Simulation summary

When NH$_7$F$_4$ (space group R3c) is calculated with r2SCAN+rVV10, the C$_v$(50 K) is 43 J/(mol K), the C$_v$(100 K) is 79 J/(mol K), the C$_v$(200 K) is 121 J/(mol K), the C$_v$(298 K) is 145 J/(mol K), the C$_v$(600 K) is 194 J/(mol K) and the C$_v$(1000 K) is 232 J/(mol K).